First-principles data

* monoclinic TiVO₄ (space group P2₁/c): DFT-PBE volume of the conventional unit cell (12 atoms) 124.1 Å³
* orthorhombic In₄Ga₄Se₆TeS (space group Amm2): PET-OMAD-S (machine-learned potential) cell volume V 796.1 Å³, number of formula units Z 2
* monoclinic CsLiCdSe₂ (space group Cm): PET-MAD-S 1.6 (machine-learned potential) conventional cell volume 1159 Å³, number of formula units Z 8
* trigonal AuMgBi (space group P3m1): MACE-MPA-0 (machine-learned potential) cell volume (3 atoms) 72.44 Å³
* monoclinic TaTi₃Si₃Ge (space group Pm): PET-MAD-S 1.6 (machine-learned potential) conventional cell volume (8 atoms) 123.1 Å³, volume per atom 15.39 Å³
* tetragonal Mg₂HgZnO₄ (space group P4/mmm): DFT-PBEsol cell volume V (8 atoms) 89.43 Å³
* orthorhombic TaW₃Mo₄ (space group Pmmm): HISS unit cell volume (Z = 1) 126.0 Å³
* triclinic AlSi₂O₅(OH) (space group P1̄): r2SCAN+rVV10 cell volume V (Z = 2) 207.8 Å³
* rhombohedral NaTlBa₂Br₆ (space group R3): DFT-PBEsol volume of the conventional unit cell (hexagonal axes, 30 atoms) 1154 Å³
* orthorhombic NbWCSi (space group Pmm2): DFT-PBEsol unit cell volume 53.53 Å³, number of formula units Z 1
* SnCdS2 (space group P3m1): DFT-HSE06 cell volume (4 atoms) 103.6 Å³
* InMo2N3 (space group Cmcm): DFT-r2SCAN cell volume 548.6 Å³, number of atoms in the cell 48
* orthorhombic AuAg₂Sn₂ (space group Pmma): DFT-PBEsol volume of the conventional unit cell (10 atoms) 209.4 Å³
* monoclinic LaAlN₂ (space group P2₁/c): DFT-r2SCAN unit cell volume 235.8 Å³, number of formula units Z 4, volume per atom 14.74 Å³
* ThCr2Si2-type LaCo₂Si₂: DFT-PBE unit cell volume 161.4 Å³, number of atoms in the cell 10, volume per atom 16.14 Å³
* Bi3SeS2 (space group P-3m1): rev-vdW-DF2 volume of the unit cell (12 atoms) 340.3 Å³, volume per atom 28.36 Å³
* hexagonal Bi₂Ge₃Te₆ (space group P6₃mc): optB86b-vdW conventional cell volume (22 atoms) 675.2 Å³, volume per atom 30.69 Å³
* orthorhombic BaAuSF (space group Cmme): r2SCAN+rVV10 unit cell volume 348.6 Å³, number of atoms in the cell 16, volume per atom 21.79 Å³
* tetragonal ScHfP₂ (space group I4₁/amd): r2SCAN+SOC unit cell volume 290.6 Å³, number of formula units Z 4
* rocksalt hafnium nitride (space group Fm3̄m): rev-vdW-DF2 cell volume V (8 atoms) 92.60 Å³
* orthorhombic Y₆Rh₂AlIn₅Ge₄ (space group Amm2): DFT-PBEsol unit-cell volume 753.2 Å³, number of atoms in the cell 36
* hexagonal xenon (space group P6₃/mmc): r2SCAN+D3(BJ) conventional cell volume 122.5 Å³, number of atoms in the cell 2
* orthorhombic Li₃VSe₄ (space group Imm2): DFT-PBEsol unit cell volume (Z = 4) 783.2 Å³
* K2GeF6 (space group Fm-3m): DFT-HSE06 cell volume (36 atoms) 577.8 Å³